Calculated properties

Task: estimate the r2SCAN+rVV10 result for P2S7 (P-1) (at 300 K).
Answer: 100 × F$_{cubic}$/F$_{harmonic}$ at classical thermal displacements 16, 4ph percentage of the scattering rate of heat-carrying modes 12 and percentage of lattice thermal conductivity from wave-like tunnelling 10

Task: estimate the DFT (r2SCAN) result for lautite (CuAsS) (Pnma) (at 300 K).
Answer: 100 × F$_{cubic}$/F$_{harmonic}$ at classical thermal displacements 21, 4ph percentage of the scattering rate of heat-carrying modes 11 and percentage of lattice thermal conductivity from wave-like tunnelling 1

Q: What does r2SCAN+U give for SnCr$_{2}$MnO$_{6}$ (No. 146) (300 K)?
A: The 100 × F$_{cubic}$/F$_{harmonic}$ at classical thermal displacements is 14, the 4ph percentage of the scattering rate of heat-carrying modes is 3 and the percentage of lattice thermal conductivity from wave-like tunnelling is 1.

Q: What does r2SCAN+rVV10 give for AlInMnSe$_{4}$ (No. 82) (600 K)?
A: The 100 × F$_{cubic}$/F$_{harmonic}$ at classical thermal displacements is 28, the 4ph percentage of the scattering rate of heat-carrying modes is 20 and the percentage of lattice thermal conductivity from wave-like tunnelling is 5.

Task: estimate the DFT (r2SCAN) result for M'-erbium orthotantalate (300 K).
Answer: 100 × F$_{cubic}$/F$_{harmonic}$ at classical thermal displacements 14, 4ph percentage of the scattering rate of heat-carrying modes 5 and percentage of lattice thermal conductivity from wave-like tunnelling 5

Q: What does DFT (r2SCAN) give for ScAgSrSe$_{3}$ (No. 11) (300 K)?
A: The 100 × F$_{cubic}$/F$_{harmonic}$ at classical thermal displacements is 21, the 4ph percentage of the scattering rate of heat-carrying modes is 13 and the percentage of lattice thermal conductivity from wave-like tunnelling is 17.

Q: What does DFT (r2SCAN) give for AlGaO$_{3}$ (No. 155) (600 K)?
A: The 100 × F$_{cubic}$/F$_{harmonic}$ at classical thermal displacements is 17, the 4ph percentage of the scattering rate of heat-carrying modes is 7 and the percentage of lattice thermal conductivity from wave-like tunnelling is 13.

Task: estimate the DFT (r2SCAN) result for Ca6Al7O16 (I-43d) (at 600 K).
Answer: 100 × F$_{cubic}$/F$_{harmonic}$ at classical thermal displacements 23, 4ph percentage of the scattering rate of heat-carrying modes 7 and percentage of lattice thermal conductivity from wave-like tunnelling 37

Task: estimate the DFT (r2SCAN) result for corundum-type Mg4Ta2O9 (P-3c1) (at 600 K).
Answer: 100 × F$_{cubic}$/F$_{harmonic}$ at classical thermal displacements 21, 4ph percentage of the scattering rate of heat-carrying modes 7 and percentage of lattice thermal conductivity from wave-like tunnelling 20

Task: estimate the r2SCAN+U result for VCa$_{5}$O$_{6}$ (No. 12) (600 K).
Answer: 100 × F$_{cubic}$/F$_{harmonic}$ at classical thermal displacements 21 and 4ph percentage of the scattering rate of heat-carrying modes 12

Task: estimate the DFT (r2SCAN) result for Ga$_{4}$MnZnS$_{8}$ (No. 5) (600 K).
Answer: 100 × F$_{cubic}$/F$_{harmonic}$ at classical thermal displacements 26, 4ph percentage of the scattering rate of heat-carrying modes 17 and percentage of lattice thermal conductivity from wave-like tunnelling 4

Task: estimate the r2SCAN+rVV10 result for BaSb$_{2}$S$_{4}$ (No. 14) (300 K).
Answer: 100 × F$_{cubic}$/F$_{harmonic}$ at classical thermal displacements 20, 4ph percentage of the scattering rate of heat-carrying modes 11 and percentage of lattice thermal conductivity from wave-like tunnelling 36

Q: What does DFT (r2SCAN) give for Zn$_{2}$MgO$_{3}$ (No. 44) (600 K)?
A: The 100 × F$_{cubic}$/F$_{harmonic}$ at classical thermal displacements is 30, the 4ph percentage of the scattering rate of heat-carrying modes is 15 and the percentage of lattice thermal conductivity from wave-like tunnelling is 2.

Q: What does r2SCAN+rVV10 give for AlAgTeSe (No. 9) (300 K)?
A: The 100 × F$_{cubic}$/F$_{harmonic}$ at classical thermal displacements is 21, the 4ph percentage of the scattering rate of heat-carrying modes is 25 and the percentage of lattice thermal conductivity from wave-like tunnelling is 10.

Task: estimate the DFT (r2SCAN) result for MoRh$_{2}$Ba$_{3}$O$_{9}$ (No. 194) (300 K).
Answer: 100 × F$_{cubic}$/F$_{harmonic}$ at classical thermal displacements 14, 4ph percentage of the scattering rate of heat-carrying modes 9 and percentage of lattice thermal conductivity from wave-like tunnelling 10

Task: estimate the DFT (r2SCAN) result for Eu2TiO5 (Pnma) (at 300 K).
Answer: 100 × F$_{cubic}$/F$_{harmonic}$ at classical thermal displacements 15, 4ph percentage of the scattering rate of heat-carrying modes 4 and percentage of lattice thermal conductivity from wave-like tunnelling 8

Task: estimate the DFT (r2SCAN) result for cupric phosphate (No. 2) (600 K).
Answer: 100 × F$_{cubic}$/F$_{harmonic}$ at classical thermal displacements 21, 4ph percentage of the scattering rate of heat-carrying modes 24 and percentage of lattice thermal conductivity from wave-like tunnelling 18

Q: What does r2SCAN+rVV10 give for Ho2Se3 (Fddd) (at 300 K)?
A: The 100 × F$_{cubic}$/F$_{harmonic}$ at classical thermal displacements is 18, the 4ph percentage of the scattering rate of heat-carrying modes is 4 and the percentage of lattice thermal conductivity from wave-like tunnelling is 6.

Task: estimate the r2SCAN+rVV10 result for rock-salt calcium monotelluride (600 K).
Answer: 100 × F$_{cubic}$/F$_{harmonic}$ at classical thermal displacements 26, 4ph percentage of the scattering rate of heat-carrying modes 22 and percentage of lattice thermal conductivity from wave-like tunnelling 1

Q: What does DFT (r2SCAN) give for Ag2MgF8 (P21/c) (at 600 K)?
A: The 100 × F$_{cubic}$/F$_{harmonic}$ at classical thermal displacements is 27, the 4ph percentage of the scattering rate of heat-carrying modes is 25 and the percentage of lattice thermal conductivity from wave-like tunnelling is 39.

Task: estimate the DFT (r2SCAN) result for YSb3O9 (P21/m) (at 300 K).
Answer: 100 × F$_{cubic}$/F$_{harmonic}$ at classical thermal displacements 13, 4ph percentage of the scattering rate of heat-carrying modes 3 and percentage of lattice thermal conductivity from wave-like tunnelling 3

Q: What does r2SCAN+rVV10 give for MnRbP (No. 129) (600 K)?
A: The 100 × F$_{cubic}$/F$_{harmonic}$ at classical thermal displacements is 30, the 4ph percentage of the scattering rate of heat-carrying modes is 17 and the percentage of lattice thermal conductivity from wave-like tunnelling is 3.

Task: estimate the DFT (r2SCAN) result for aluminum orthovanadate (No. 12) (600 K).
Answer: 100 × F$_{cubic}$/F$_{harmonic}$ at classical thermal displacements 18, 4ph percentage of the scattering rate of heat-carrying modes 11 and percentage of lattice thermal conductivity from wave-like tunnelling 14

Q: What does r2SCAN+U give for ScFe$_{2}$BiO$_{6}$ (No. 146) (600 K)?
A: The 100 × F$_{cubic}$/F$_{harmonic}$ at classical thermal displacements is 22, the 4ph percentage of the scattering rate of heat-carrying modes is 14 and the percentage of lattice thermal conductivity from wave-like tunnelling is 35.

Task: estimate the r2SCAN+U result for GeVO$_{4}$ (No. 65) (600 K).
Answer: 100 × F$_{cubic}$/F$_{harmonic}$ at classical thermal displacements 17, 4ph percentage of the scattering rate of heat-carrying modes 8 and percentage of lattice thermal conductivity from wave-like tunnelling 5

Q: What does DFT (r2SCAN) give for SrZrTeO6 (P-31c) (at 300 K)?
A: The 100 × F$_{cubic}$/F$_{harmonic}$ at classical thermal displacements is 14, the 4ph percentage of the scattering rate of heat-carrying modes is 5 and the percentage of lattice thermal conductivity from wave-like tunnelling is 5.

Q: What does DFT (r2SCAN) give for SrBa$_{2}$O$_{3}$ (No. 70) (300 K)?
A: The 100 × F$_{cubic}$/F$_{harmonic}$ at classical thermal displacements is 18 and the 4ph percentage of the scattering rate of heat-carrying modes is 14.

Task: estimate the DFT (r2SCAN) result for NpPa$_{6}$N$_{12}$ (No. 148) (300 K).
Answer: 100 × F$_{cubic}$/F$_{harmonic}$ at classical thermal displacements 10, 4ph percentage of the scattering rate of heat-carrying modes 3 and percentage of lattice thermal conductivity from wave-like tunnelling 5

Q: What does DFT (r2SCAN) give for SrGa2(P2O7)2 (P-1) (at 600 K)?
A: The 100 × F$_{cubic}$/F$_{harmonic}$ at classical thermal displacements is 18, the 4ph percentage of the scattering rate of heat-carrying modes is 20 and the percentage of lattice thermal conductivity from wave-like tunnelling is 33.

Q: What does DFT (r2SCAN) give for alpha-argentic fluoride (No. 61) (300 K)?
A: The 100 × F$_{cubic}$/F$_{harmonic}$ at classical thermal displacements is 25, the 4ph percentage of the scattering rate of heat-carrying modes is 14 and the percentage of lattice thermal conductivity from wave-like tunnelling is 10.

Task: estimate the DFT (r2SCAN) result for barium aluminum niobate (No. 225) (600 K).
Answer: 100 × F$_{cubic}$/F$_{harmonic}$ at classical thermal displacements 18, 4ph percentage of the scattering rate of heat-carrying modes 9 and percentage of lattice thermal conductivity from wave-like tunnelling 15

Q: What does r2SCAN+rVV10 give for PdSiSe$_{3}$ (No. 12) (300 K)?
A: The 100 × F$_{cubic}$/F$_{harmonic}$ at classical thermal displacements is 17, the 4ph percentage of the scattering rate of heat-carrying modes is 13 and the percentage of lattice thermal conductivity from wave-like tunnelling is 1.